HSE06+D3(BJ) gives 2H-vanadium ditelluride a cell volume (Z = 2) of 140.7 Å³.
HSE03 predicts that La3CoAl3Si2 [P-62m] has a unit-cell volume (Z = 1) of 193.3 Å³.
DFT (PBEsol) gives trigonal GdSc3In2N6 [P3m1] a volume of the unit cell (Z = 1) of 146.7 Å³ and a volume per atom of 12.22 Å³.
DFT (PBEsol) gives tetragonal ZnCdS2 [P-4m2] a unit-cell volume of 87.26 Å³ and a number of atoms in the cell of 4.
r2SCAN+rVV10 gives rhombohedral RbCeSe2 [R-3m] a unit cell volume (hexagonal axes) of 394.9 Å³ and a number of atoms in the cell of 12.
DFT (PBEsol) gives monoclinic In3Ga2P2As3 [Cm] a unit-cell volume of 498.0 Å³ and a number of formula units Z of 2.
MACE-MPA-0 (machine-learned potential) gives TiV2Fe [Immm] a volume of the conventional unit cell (8 atoms) of 106.0 Å³.
DFT (r2SCAN) gives WRe3C [P-6m2] a conventional cell volume (10 atoms) of 131.0 Å³.
PET-MAD-S 1.6 (machine-learned potential) gives rhombohedral Cu7In6 [R-3m] a unit cell volume (hexagonal axes) of 641.5 Å³ and a number of formula units Z of 3.
DFT (r2SCAN) gives cubic NbWCr2 [Fm-3m] a unit cell volume (Z = 4) of 226.7 Å³.
DFT (r2SCAN) gives monoclinic Nb4Au [C2/m] a cell volume (Z = 2) of 177.7 Å³.
DFT (LDA) predicts that TaGe [F-43m] has a unit cell volume (8 atoms) of 187.3 Å³.